Simulation summary

TiCo4Ge3 in I4/mmm, No. 139, +1.2% biaxial strain in the (001) plane by PBEsol+DMFT => Sommerfeld parameter γ 47.192 mJ/(mol K²)
Ca3GaO in Pm-3m, No. 221 by PET-OMAD-S (machine-learned potential) => lowest q = 0 optical phonon frequency ν_opt (minus sign if imaginary) 120.1 cm-1, mean coefficient of linear thermal expansion at room temperature 17.44 ppm/°C, average Grüneisen parameter at room temperature 1.540, isobaric heat capacity at room temperature 118.25 J/(mol K), S_298.15 159.20 J/(mol K)
ZrPtAl in P-62m by DFT-r2SCAN => C_v(50 K) 21.6 J/(mol K), C_v(100 K) 45.6 J/(mol K), C_v(200 K) 64.2 J/(mol K), C_v(298 K) 69.6 J/(mol K), C_v(600 K) 73.5 J/(mol K), C_v(1000 K) 74.4 J/(mol K)
K2HgNpO6 in C2/m by DFT-r2SCAN => E_above_hull 115 meV per atom, cohesive energy 4.23 eV atom⁻¹, DOS at the Fermi level 0.22 per eV per atom, bare linear specific-heat coefficient γ_b 5.2 mJ/(mol K²), crystal density 6.50 g/cc, formation enthalpy with spin-orbit coupling -1.921 eV atom⁻¹
La2Ru2Al in Immm by PBEsol+DMFT => Sommerfeld parameter γ 7.620 mJ/(mol K²)
V2Pt2S6TeSe in Cm, No. 8, on the lattice of Nb2Pt2S6TeSe by PBEsol+DMFT => Sommerfeld parameter γ 44.80 mJ/(mol K²)
Mo4N3 in Imm2, No. 44 by DFT-r2SCAN => E_above_hull 4 meV per atom, cohesive energy 5.73 eV atom⁻¹, DOS at the Fermi level 0.41 per eV per atom, bare linear specific-heat coefficient γ_b 6.72 mJ/(mol K²), crystal density 9.31 g/cc
MgVPd6 in P4/mmm, No. 123 by DFT-r2SCAN => E_above_hull 0.0 meV per atom, cohesive energy 4.27 eV atom⁻¹, DOS at the Fermi level 0.65 per eV per atom, bare linear specific-heat coefficient γ_b 12.24 mJ/(mol K²), crystal density 10.01 g/cc
WNbO4 in I41md, No. 109, on the lattice of WVO4 by PBEsol+DMFT => Sommerfeld parameter γ 4.644 mJ/(mol K²)
Hf4Cu2S in C2/m, No. 12 by DFT-r2SCAN => E_above_hull 69 meV per atom, cohesive energy 5.70 eV atom⁻¹, DOS at the Fermi level 0.64 per eV per atom, bare linear specific-heat coefficient γ_b 10.64 mJ/(mol K²), crystal density 11.47 g/cc, formation enthalpy with spin-orbit coupling -0.535 eV atom⁻¹
MgRh4Zn2Al in P4/mmm, No. 123 by DFT-r2SCAN => E_above_hull 2 meV per atom, cohesive energy 4.41 eV atom⁻¹, DOS at the Fermi level 0.37 per eV per atom, bare linear specific-heat coefficient γ_b 6.96 mJ/(mol K²), crystal density 9.08 g/cc
La5Pd2Ga in I4/mcm, No. 140 by DFT-r2SCAN => E_above_hull 27 meV per atom, cohesive energy 4.43 eV atom⁻¹, DOS at the Fermi level 0.60 per eV per atom, bare linear specific-heat coefficient γ_b 11.28 mJ/(mol K²), crystal density 7.12 g/cc
Hf2FeIn in P4/mmm, No. 123 by PBEsol+DMFT => Sommerfeld parameter γ 11.248 mJ/(mol K²)
Sr2Pt3Al4Ge in P-4m2, No. 115 by DFT-r2SCAN => E_above_hull 87 meV per atom, cohesive energy 4.79 eV atom⁻¹, DOS at the Fermi level 0.49 per eV per atom, bare linear specific-heat coefficient γ_b 11.5 mJ/(mol K²), crystal density 7.81 g/cc, formation enthalpy with spin-orbit coupling -0.884 eV atom⁻¹
FeCo3 in P4/mmm, No. 123 by PBEsol+DMFT (remark: not the ground state) => Sommerfeld parameter γ 44.36 mJ/(mol K²)
NbTiC in P4/nmm, No. 129 by PBEsol+DMFT => Sommerfeld parameter γ 5.181 mJ/(mol K²)